GGA-PBEsol gives SrVNO2 (space group Ima2) a unit cell volume (Z = 4) of 234.6 Å³.
GGA-PBEsol predicts that beta-Sn has a unit cell volume of 106.8 Å³ and a number of atoms in the cell of 4.
PET-OMAD-S (machine-learned potential) gives In3AlSbAs3 (space group Pmm2) a unit cell volume of 226.8 Å³ and a number of formula units Z of 1.
r²SCAN predicts that A15 V3Pd has a unit cell volume (Z = 2) of 109.6 Å³.
GGA-PBEsol predicts that YScAg2 (space group P4/mmm) has a unit cell volume (Z = 1) of 84.79 Å³.
PET-MAD-S 1.6 (machine-learned potential) predicts that Ca3PdGa3Sn2 (space group P-62m) has a unit cell volume (Z = 1) of 205.3 Å³.
GGA-PBEsol gives Ti3Mn2Pd (space group P4/mmm) a unit cell volume of 80.91 Å³ and a number of atoms in the cell of 6.
r²SCAN gives Li6MnCl8 (space group Fm-3m) a unit cell volume (60 atoms) of 1095 Å³ and a volume per atom of 18.25 Å³.